Calculated properties

Formula  Symmetry  Case  Method  Result
VAgSb  P4/nmm  Sb-121 Moessbauer spectrometry  r²SCAN  Sb Mössbauer shift δ (w.r.t. InSb) -0.80 mm/s; Sb quadrupole coupling constant 7.50 mm/s; Sb-site V$_{zz}$ -17.1 ×10²¹ V/m²; EFG asymmetry (Sb) 0.00
AuSbO4  C2/c  121Sb Mössbauer spectrum  r²SCAN  Sb Mössbauer shift δ (w.r.t. InSb) 5.60 mm/s; Sb quadrupole coupling constant 10.76 mm/s; Sb-site V$_{zz}$ -24.5 ×10²¹ V/m²; EFG asymmetry (Sb) 0.25
Hf$_{2}$PdSb  P2$_{1}$/m  Sb-121 Moessbauer spectrometry  r²SCAN  Sb Mössbauer shift δ (w.r.t. InSb) 2.31 mm/s; Sb quadrupole coupling constant -1.81 mm/s; Sb-site V$_{zz}$ 4.12 ×10²¹ V/m²; EFG asymmetry (Sb) 0.93
Rh$_{2}$SbO$_{6}$  P4$_{2}$/mnm  Sb-121 Moessbauer spectrometry  r²SCAN  Sb Mössbauer shift δ (w.r.t. InSb) 7.00 mm/s; Sb quadrupole coupling constant -3.29 mm/s; Sb-site V$_{zz}$ 7.51 ×10²¹ V/m²; EFG asymmetry (Sb) 0.24
CuNiSbS$_{4}$  Imma  Sb-121 Moessbauer spectrometry  r²SCAN  Sb Mössbauer shift δ (w.r.t. InSb) 0.41 mm/s; Sb quadrupole coupling constant 4.23 mm/s; Sb-site V$_{zz}$ -9.64 ×10²¹ V/m²; EFG asymmetry (Sb) 0.24
Ba$_{6}$SbP$_{2}$Cl$_{3}$  C2/m  Sb-121 Moessbauer spectrometry  r2SCAN+rVV10  Sb Mössbauer shift δ (w.r.t. InSb) 1.15 mm/s; Sb quadrupole coupling constant -2.65 mm/s; Sb-site V$_{zz}$ 6.04 ×10²¹ V/m²; EFG asymmetry (Sb) 0.21
Cs$_{2}$AgSb  Cmcm  Sb-121 Moessbauer spectrometry  r2SCAN+rVV10  Sb Mössbauer shift δ (w.r.t. InSb) 0.99 mm/s; Sb quadrupole coupling constant 4.52 mm/s; Sb-site V$_{zz}$ -10.3 ×10²¹ V/m²; EFG asymmetry (Sb) 0.62
Tl3BiSb2Te6  C2/m  121Sb Mössbauer spectrum  r2SCAN+rVV10  Sb Mössbauer shift δ (w.r.t. InSb) -6.75 mm/s
BaMn$_{2}$Sb$_{2}$  I4/mmm  Sb-121 Moessbauer spectrometry  r2SCAN+rVV10  Sb Mössbauer shift δ (w.r.t. InSb) 1.20 mm/s; Sb quadrupole coupling constant -0.07 mm/s; Sb-site V$_{zz}$ 0.148 ×10²¹ V/m²; EFG asymmetry (Sb) 0.00
Au$_{2}$Sb  Cmcm  Sb-121 Moessbauer spectrometry  r²SCAN  Sb Mössbauer shift δ (w.r.t. InSb) -3.00 mm/s; Sb quadrupole coupling constant 4.38 mm/s; Sb-site V$_{zz}$ -10.0 ×10²¹ V/m²; EFG asymmetry (Sb) 0.03
Sc$_{5}$SbTe$_{4}$  I4/m  Sb-121 Moessbauer spectrometry  r2SCAN+rVV10  Sb Mössbauer shift δ (w.r.t. InSb) 1.72 mm/s; Sb quadrupole coupling constant -1.68 mm/s; Sb-site V$_{zz}$ 3.84 ×10²¹ V/m²; EFG asymmetry (Sb) 0.00
Ba$_{2}$SrSbO$_{6}$  R$\bar{3}$  Sb-121 Moessbauer spectrometry  r²SCAN  Sb Mössbauer shift δ (w.r.t. InSb) 8.33 mm/s; Sb quadrupole coupling constant -0.09 mm/s; Sb-site V$_{zz}$ 0.22 ×10²¹ V/m²; EFG asymmetry (Sb) 0.00
Zr$_{2}$Ni$_{4}$AlSb  P$\bar{3}$m1  Sb-121 Moessbauer spectrometry  r²SCAN  Sb Mössbauer shift δ (w.r.t. InSb) 3.19 mm/s; Sb quadrupole coupling constant -3.66 mm/s; Sb-site V$_{zz}$ 8.34 ×10²¹ V/m²; EFG asymmetry (Sb) 0.00